Computed values

PrHg (Pm-3m) by r2SCAN meta-GGA → pressure derivative of the highest mode frequency 3.9 cm-1/GPa, Grüneisen parameter of the highest-frequency mode 3.00, minimum mode Grüneisen parameter for frequencies at or above 50 cm-1 3.0, bulk modulus (K) 60 GPa
monoclinic Zn2Ag2Li2GeSiO8 (P2_1) by HSE06 hybrid DFT → calculated E_gap 2.73 eV
Tl3CeY2S6 (C2/m) by r2SCAN+rVV10 → number of 6s electrons per thallium atom in filled states 1.9, band center ε_6s − E_VBM of occupied Tl states -5.38 eV, number of 6p electrons per thallium atom in filled states 0.9, number of 5d electrons per cerium atom in filled states 1.7, number of 4f electrons per cerium atom in filled states 1.2, band center ε_4f − E_VBM of occupied Ce states -0.29 eV
monoclinic CuLiSiS3 (Cc) by r2SCAN+rVV10 → G 28 GPa, modulus of elasticity in tension 74 GPa
F-43m LiZnN(110) on R-3c AlF3(10-14) by r2SCAN+rVV10 → work of separation 1.97 J/m^2, shortest nearest-neighbour distance across the interface 1.75 angstrom, interface dipole -4.29 eV
tetragonal SnSi7 (P-4m2) by WC → average volume per atom 21.6 Å^3/atom
rhombohedral AlZnPS (R3m) by GW (G₀W₀@r2SCAN) → calculated E_gap 3.41 eV
MoRu (Cmmm) by r2SCAN meta-GGA → G 113 GPa, modulus of elasticity in tension 301 GPa, Poisson's coefficient ν 0.33, density ρ 11.2 g/cc, bulk modulus (K) 293 GPa, universal elastic anisotropy (A_U) 0.34